Crystal; Symmetry; System; Theory; Remark; Result
orthorhombic strontium uranate; -; -; DFT (r2SCAN); -; "per-atom electron population of the occupied U(6d) states 1.7; U 6d-band center vs. VBM (occupied states) -3.18 eV; per-atom electron population of the occupied U(5f) states 2.5; U 5f-band center vs. VBM (occupied states) -1.77 eV; per-atom electron population of the occupied O(2p) states 4.6; O 2p-band center vs. VBM (occupied states) -2.08 eV"
Ti-Cu-Pd compound Ti₂CuPd₅; I4/mmm; -; EAM (force field); without LO-TO splitting; highest Γ-point phonon frequency 265 cm^-1
Y4RhIr3; P4/mmm; -; DFT (r2SCAN); -; ΔH_f -0.88 eV per atom
K₂NpB₂O₆; R3̄m; -; r2SCAN shifted to the HSE06 gap; -; "refractive index in the long-wavelength limit 1.70; high-frequency dielectric constant 2.89; index of refraction at 589 nm 1.72; birefringence in the long-wavelength limit 0.079; optical birefringence at 589 nm 0.085; Abbe value 48"
Cs₂La₂PaS₆ (cesium lanthanum protactinium sulfide); C2/m; -; r2SCAN+rVV10; -; "per-atom electron population of the occupied Pa(5f) states 1.8; Pa 5f-band center vs. VBM (occupied states) -1.28 eV; per-atom electron population of the occupied S(3p) states 4.7; S 3p-band center vs. VBM (occupied states) -3.32 eV"
Mo4W5; P-3m1; on the lattice of Ta4W5; PET-OMat-S (machine-learned potential); -; lowest q = 0 optical phonon frequency ν_opt (minus sign if imaginary) 105.3 cm^-1
Ni2CuAl; Fm-3m; -; DFT (r2SCAN); -; "CIE L* 80; CIELAB a* 0.00; color parameter b* 6; colour coordinate C* (CIELAB) 6"
MgWMo₂Se₆ (magnesium tungsten molybdenum selenide); Cmcm; -; r2SCAN+rVV10; -; computed electronic band gap 0.33 eV
Pd2Cu4Au3; C2/m; -; DFT (r2SCAN); -; stiffness coefficient c46 -18.1 GPa
CsGaTe2; C2/c; (11-1) surface, ending in Cs over Te and Cs2Te2, from the bulk band edges; r2SCAN+rVV10; -; surface ionisation energy 4.60 eV
Hf₂Zr₂C₃ (hafnium zirconium carbide); C2/m; -; DFT (r2SCAN); -; "imaginary part of the interband dielectric function at 0.5 eV 21; imaginary part of the interband dielectric function at 0.75 eV 13; imaginary part of the interband dielectric function at 1 eV 14; imaginary part of the interband dielectric function at 1.25 eV 17; imaginary part of the interband dielectric function at 1.5 eV 17; imaginary part of the interband dielectric function at 2 eV 13"
Mg-La-Mn-Al compound MgLaMn₂Al; I4̄m2; -; optB88-vdW; -; magnetization M 0.45 μ_B/atom
PbTaSe₂ (lead tantalum selenide); P6̄m2; -; DFT (r2SCAN); -; "real permittivity ε′ at 633 nm 2.9; imaginary part of the dielectric constant at a wavelength of 633 nm 12"
RhSCl; P6₃mc; -; DFT (r2SCAN); -; ΔH_f -0.76 eV per atom
NbTiSi (niobium titanium silicide); Fmmm; -; DFT-PBEsol; -; "lowest q = 0 optical phonon frequency ν_opt (minus sign if imaginary) 156.0 cm^-1; electron-phonon coupling constant λ 0.363; electronic MFP λ_e (T = 300 K) 4.678 nm"
NH₄NbO(C₂O₄)₂·4H₂O; P2₁/m; -; r2SCAN+rVV10 shifted to the HSE06 gap; -; "refractive index in the long-wavelength limit 1.66; high-frequency dielectric constant 2.75; index of refraction at 589 nm 1.68; birefringence in the long-wavelength limit 0.187; optical birefringence at 589 nm 0.200; Abbe value 44"
Cd₆PtO₈ (cadmium platinum oxide); Fm3̄m; -; DFT (r2SCAN); -; bulk modulus B_0 134 GPa
ZrCoIr2; P4/mmm; -; DFT (r2SCAN); -; "volume dependence of the magnetic moment, ∂ln m/∂ln V 1.89; bulk modulus under hydrostatic loading 222 GPa"
PbZn₃₁Te₃₂ (lead zinc telluride); P4̄m2; -; hybrid DFT (HSE06); -; computed electronic band gap E_g with SOC included 1.09 eV
Zr-Au-Al compound ZrAu₆Al; P4/mmm; -; DFT (LDA); -; density of states within about 0.2 eV of the Fermi energy 0.605 states/eV per atom
Mn-Fe-Al compound MnFeAl₃; Cmcm; -; LDA+SOC; -; computed electronic band gap 0.00 eV
SnAg₂BaSeS₃; P1; La replacing Ba, under the most favorable growth conditions for the defect; r2SCAN+rVV10 with HSE06 band edges; further charges may be stable; midgap formation energy 1.29 eV
PmCeO₂I₂; P4mm; -; r2SCAN+rVV10; -; ΔH_f -3.00 eV per atom
K₂CuC₂O₆; Fdd2; -; r2SCAN + SOC; -; "orbital moment μ_L of Cu for b-axis magnetisation 0.023 Bohr magnetons; Cu orbital moment for magnetization along the a axis 0.026 Bohr magnetons"
InSeS; P2₁/c; Li at an interstitial site; the study of a defect in DD-RSH-CAM (with r2SCAN+rVV10's lattice and size correction); -; "DD-RSH-CAM donor ionization energy 1.12 eV; defect acceptor level above the VBM (DD-RSH-CAM) 1.36 eV; deepest defect level from the nearest band edge (DD-RSH-CAM) 1.12 eV"
Mg2TiH6; P-3m1; -; DFT (r2SCAN); -; "largest atomic magnetic moment 0.33 Bohr magnetons; μ_0M_s 0.00 T; magnitude of the spin polarization at the Fermi level 0.00 %; FM stabilisation energy against the most favourable competing order -6 meV per magnetic atom"
ZnCdGe₂P₄; I4̄; -; HSE06+D3; -; magnetization M 0.00 μ_B/atom
Zn₄Te₃Se; P4̄3m; Li replacing Zn; r2SCAN+rVV10 with HSE06 band edges; -; "transition level ε(0/−) measured from the VBM 0.08 eV; transition level ε(0/−) measured down from the CBM 2.00 eV"
FeBeSi; Fdd2; -; hybrid DFT (HSE06); -; computed electronic band gap 1.53 eV
Zr-Ni-Al compound Zr₂Ni₂Al; P4/mbm; -; DFT (r2SCAN); -; "ħω_p (intraband, unscreened) 3.67 eV; minimum unscreened plasma energy over polarizations 2.70 eV; lowest volume plasmon energy E_p 16.16 eV; α_s (opaque sample) 40 %; visible light transmittance of a 10 nm film 20 %; width of the energy range where the principal components of Re ε differ in sign 0.00 eV"
La-Ag-Sn compound LaAgSn; P6̄m2; -; DFT (r2SCAN); -; "reflectivity for light of wavelength 450 nm 41 %; reflectivity for light of wavelength 550 nm 49 %; reflectivity for light of wavelength 633 nm 46 %; reflectivity for light of wavelength 650 nm 47 %"
ScRh₆P₄ (scandium rhodium phosphide); P6̄; -; DFT (r2SCAN); "has imaginary modes; without LO-TO splitting"; highest Γ-point phonon frequency 470 cm^-1